InGa$_6$Sn$_2$ (C2/m, no. 12) | r²SCAN | E above hull: 131 meV per atom | cohesive energy: 2.75 eV per atom | D(E$_F$): 0.36 per eV per atom | Sommerfeld parameter γ from the bare DOS at E$_F$: 7.56 mJ/(mol K²) | density ρ: 6.17 g cm⁻³ | SOC-corrected formation energy: 0.132 eV per atom